Computed values

[r2SCAN meta-GGA] hexagonal Cr1 Mo1 P1 in P-62m: G = 84.9 GPa, Young's modulus (Y) = 224 GPa, Poisson's ratio ν = 0.32, volumetric mass density = 7.63 g/cm³, bulk modulus B = 207 GPa, elastic anisotropy index Aᵁ = 2.0
[r²SCAN+rVV10] Ca₄As₂O(001)/Bi₂OS₂(001): interfacial work of separation = 0.53 J/m^2, shortest nearest-neighbour distance across the interface = 3.00 angstrom
[SevenNet-0 (machine-learned potential)] tetragonal Mo1 Ta2 in P4/nmm, molybdenum-site tungsten, substitution level 1/8: ΔE_sub = 0.09 eV
[r²SCAN+rVV10] CuAu-ordered copper aluminum diselenide in P-4m2, temp. 300 K: median group velocity v_g of the heat carriers in the most thermally resistive direction = 1.3 km s⁻¹, median τ of heat-carrying phonons along the direction of lowest κ = 40 ps
[r²SCAN with HSE06 band edges] cubic dysprosia, dysprosium interstitial: luminescence band width at 300 K for capture of a hole by the defect with charge +2 = 0.57 eV
[r2SCAN meta-GGA] tetragonal Ag1 Cu2 Ga1 S4 in I-42m, sulfur-site phosphorus, substitution level 1/16: near-Fermi-level density of states (DOS, window half-width ≈ 0.4 eV) = 0.581 states/eV per atom
[r²SCAN+rVV10] monoclinic C₁₈H₁₂CuN₂O₂ in P2₁/c: computed band gap = 1.55 eV
[vdW-DF-cx] B11 TiAu in P4/nmm: cell length a = 3.311 angstrom, lattice parameter c = 6.022 angstrom [experiment: a = 3.33 Å (TiCu type (B11), room-temperature phase)]
[r2SCAN meta-GGA] interface between YNi and 6H-SiC(000-1): specific interfacial energy = 1.01 J/m^2
[r²SCAN+U] wurtzite manganese(II) oxide in P6₃mc: pressure coefficient of the band gap dE_g/dP = -2.3 meV/GPa, computed hydrostatic deformation potential of the gap (dE_g/dlnV) = 0.27 eV, computed rate of change of the minimum vertical gap with the natural logarithm of volume = 0.31 eV, log-log slope of magnetic moment versus volume = 0.16, bulk modulus B = 116 GPa [experiment: MnO (manganosite, Fm-3m): bulk modulus = 142 GPa (adiabatic, compression data refitted with Birch-Murnaghan equation)]
[r2SCAN meta-GGA] tetragonal Ga1 La1 Ni2 Sb1 in P4/nmm: (ρλ)_max (worst transport axis) = 27.1 ×10⁻¹⁶ Ω m²
[r²SCAN + spin-orbit coupling] paraguanajuatite (bismuth(III) selenide), electrons (remark: The undoped crystal's own electrons and holes change the coefficient by 10 μV/K or more up to 10¹⁸ per cm³ at 300 K, up to 10¹⁹ at 600 K and up to 10¹⁹ at 900 K, and the second set's often at heavier doping and lower temperature too. Those values hang on the gap, and on giving electrons and holes the same relaxation time. r2SCAN usually makes a gap too narrow. HSE06 gives these bands a gap of 0.09 eV): Seebeck coefficient α for a doping density of 1e+20/cm³ at 900 K = -117 μV/K